DFT results

tetragonal tungsten bronze Nb5LaK2O15 (P4/mbm, #127), -1.2% biaxial strain in the (001) plane by r²SCAN → strain perpendicular to the (001) plane 0.506 %
copper thiochromite (I41/amd, #141), -2% biaxial strain in the (001) plane by GGA-PBEsol → strain perpendicular to the (001) plane 1.991 %